First-principles data

| compound | space group | functional | average nearest-neighbor distance around Hf (CN = 2) [angstrom] |
|---|---|---|---|
| Hf4Zr2FeAs2 | #38 | r²SCAN | 2.779 |